Computed values

r²SCAN gives MnIr3 (space group Pm-3m) a manganese phonon band centre of 218 cm^-1 and an iridium phonon band centre of 129 cm^-1.

r²SCAN+rVV10 predicts that ZnInGaTe2Se2 (space group C2) has a zinc phonon band centre of 139 cm^-1, an indium phonon band centre of 121 cm^-1, a gallium phonon band centre of 170 cm^-1, a tellurium phonon band centre of 111 cm^-1 and a selenium phonon band centre of 145 cm^-1.

r²SCAN predicts that KPr(SO4)2 (space group P-1) has a potassium phonon band centre of 135 cm^-1, a praseodymium phonon band centre of 128 cm^-1, a sulfur phonon band centre of 687 cm^-1 and an oxygen phonon band centre of 509 cm^-1.

r²SCAN predicts that SrIrTeO6 (space group P-31c) has a strontium phonon band centre of 128 cm^-1, an iridium phonon band centre of 194 cm^-1, a tellurium phonon band centre of 243 cm^-1 and an oxygen phonon band centre of 454 cm^-1.

r²SCAN+rVV10 gives AgIn3As2Se2 (space group P-4m2) a silver phonon band centre of 73 cm^-1, an indium phonon band centre of 121 cm^-1, an arsenic phonon band centre of 175 cm^-1 and a selenium phonon band centre of 145 cm^-1.

r²SCAN gives aluminogermanate sodalite Na4Al3Ge3O12I a sodium phonon band centre of 181 cm^-1, an aluminum phonon band centre of 488 cm^-1, a germanium phonon band centre of 307 cm^-1, an oxygen phonon band centre of 482 cm^-1 and an iodine phonon band centre of 54 cm^-1.

r²SCAN gives K2Ta4O11 (space group R-3c) a potassium phonon band centre of 162 cm^-1, a tantalum phonon band centre of 176 cm^-1 and an oxygen phonon band centre of 459 cm^-1.

r²SCAN+U predicts that Na3Ni(CO3)(PO4) (sodium nickel carbonophosphate) (space group P21/m) has a sodium phonon band centre of 190 cm^-1, a nickel phonon band centre of 215 cm^-1, a carbon phonon band centre of 1012 cm^-1, a phosphorus phonon band centre of 646 cm^-1 and an oxygen phonon band centre of 501 cm^-1.

r²SCAN predicts that AgIrCl2F4 (space group C2/m) has an average phonon wavenumber of 236 cm^-1, a Debye characteristic temperature from the first moment of the phonon spectrum of 453 K, a widest gap in the phonon density of states of 150 cm^-1, a ZPE of 43.9 meV per atom and a specific isochoric heat capacity c_v at T = 298 K of 0.388 J/(g K).

r²SCAN+U predicts that Zn2Fe3VO8 (space group C2/m) has a zinc phonon band centre of 184 cm^-1, an iron phonon band centre of 241 cm^-1, a vanadium phonon band centre of 288 cm^-1 and an oxygen phonon band centre of 443 cm^-1.

r²SCAN predicts that Ca2MgRuO6 (space group P21/c) has an average phonon wavenumber of 346 cm^-1, a Debye characteristic temperature from the first moment of the phonon spectrum of 664 K, a widest gap in the phonon density of states of 32 cm^-1, a ZPE of 64.4 meV per atom and a specific isochoric heat capacity c_v at T = 298 K of 0.645 J/(g K).

r²SCAN predicts that Ge3N4 (germanium nitride) (space group I-43d) has a germanium phonon band centre of 286 cm^-1 and a nitrogen phonon band centre of 618 cm^-1.

r²SCAN gives Ti2Ni2InSb (space group I-42d) a titanium phonon band centre of 222 cm^-1, a nickel phonon band centre of 211 cm^-1, an indium phonon band centre of 146 cm^-1 and an antimony phonon band centre of 154 cm^-1.

r²SCAN+U predicts that Ni5O6 (space group C2/m) has a nickel phonon band centre of 255 cm^-1 and an oxygen phonon band centre of 439 cm^-1.

r²SCAN gives CoAlCr4S8 (space group F-43m) a cobalt phonon band centre of 165 cm^-1, an aluminum phonon band centre of 319 cm^-1, a chromium phonon band centre of 234 cm^-1 and a sulfur phonon band centre of 277 cm^-1.

r²SCAN gives Mn5SiB2 (space group I4/mcm) a manganese phonon band centre of 246 cm^-1, a silicon phonon band centre of 367 cm^-1 and a boron phonon band centre of 538 cm^-1.

r²SCAN gives Mg3MnS4 (space group P2/c) a magnesium phonon band centre of 222 cm^-1, a manganese phonon band centre of 132 cm^-1 and a sulfur phonon band centre of 228 cm^-1.

r²SCAN gives RbClO3 (space group R3m) a rubidium phonon band centre of 73 cm^-1, a chlorine phonon band centre of 485 cm^-1 and an oxygen phonon band centre of 408 cm^-1.

r²SCAN+U predicts that BaVO3 (space group P1) has a barium phonon band centre of 108 cm^-1, a vanadium phonon band centre of 295 cm^-1 and an oxygen phonon band centre of 396 cm^-1.

r²SCAN gives Sc4GeSe3 (space group I4/mmm) a scandium phonon band centre of 184 cm^-1, a germanium phonon band centre of 179 cm^-1 and a selenium phonon band centre of 155 cm^-1.

r²SCAN+U predicts that NiRhTaO6 (space group P42nm) has a nickel phonon band centre of 233 cm^-1, a rhodium phonon band centre of 271 cm^-1, a tantalum phonon band centre of 135 cm^-1 and an oxygen phonon band centre of 454 cm^-1.

r²SCAN predicts that Ag2MoO4 (silver molybdate) (space group Fd-3m) has a silver phonon band centre of 75 cm^-1, a molybdenum phonon band centre of 276 cm^-1 and an oxygen phonon band centre of 388 cm^-1.

r²SCAN gives La(SeO4)F (space group C2/m) a lanthanum phonon band centre of 136 cm^-1, a selenium phonon band centre of 344 cm^-1, an oxygen phonon band centre of 429 cm^-1 and a fluorine phonon band centre of 243 cm^-1.

r²SCAN+U predicts that sidorenkite (sodium manganese carbonophosphate) has a sodium phonon band centre of 184 cm^-1, a manganese phonon band centre of 193 cm^-1, a carbon phonon band centre of 1006 cm^-1, a phosphorus phonon band centre of 641 cm^-1 and an oxygen phonon band centre of 487 cm^-1.

r²SCAN gives CuMnGaSe3 (space group Cm) an average phonon wavenumber of 152 cm^-1, a Debye characteristic temperature from the first moment of the phonon spectrum of 292 K, a widest gap in the phonon density of states of 0 cm^-1, a ZPE of 28.3 meV per atom and a specific isochoric heat capacity c_v at T = 298 K of 0.334 J/(g K).

r²SCAN+U gives Sr3AcMn2O8 (space group Amm2) a strontium phonon band centre of 144 cm^-1, a manganese phonon band centre of 316 cm^-1, an actinium phonon band centre of 108 cm^-1 and an oxygen phonon band centre of 350 cm^-1.

r²SCAN+rVV10 predicts that MnMoSe4 (space group P-6m2) has an average phonon wavenumber of 188 cm^-1, a Debye characteristic temperature from the first moment of the phonon spectrum of 361 K, a widest gap in the phonon density of states of 10 cm^-1, a ZPE of 35.0 meV per atom and a specific isochoric heat capacity c_v at T = 298 K of 0.297 J/(g K).

r²SCAN predicts that LaYV2O8 (space group I-4m2) has a lanthanum phonon band centre of 148 cm^-1, an yttrium phonon band centre of 163 cm^-1, a vanadium phonon band centre of 427 cm^-1 and an oxygen phonon band centre of 420 cm^-1.

r²SCAN predicts that Ho2SiO4S (space group Pbcm) has a holmium phonon band centre of 128 cm^-1, a silicon phonon band centre of 599 cm^-1, an oxygen phonon band centre of 493 cm^-1 and a sulfur phonon band centre of 232 cm^-1.

r²SCAN+U predicts that Mn6SbO12 (space group R-3) has an average phonon wavenumber of 360 cm^-1, a Debye characteristic temperature from the first moment of the phonon spectrum of 691 K, a widest gap in the phonon density of states of 66 cm^-1, a ZPE of 67.0 meV per atom and a specific isochoric heat capacity c_v at T = 298 K of 0.564 J/(g K).

r²SCAN predicts that double perovskite strontium zinc tungstate (space group P21/c) has a strontium phonon band centre of 128 cm^-1, a zinc phonon band centre of 175 cm^-1, a tungsten phonon band centre of 195 cm^-1 and an oxygen phonon band centre of 412 cm^-1.

r²SCAN gives WAl12 (space group Im-3) a tungsten phonon band centre of 151 cm^-1 and an aluminum phonon band centre of 242 cm^-1.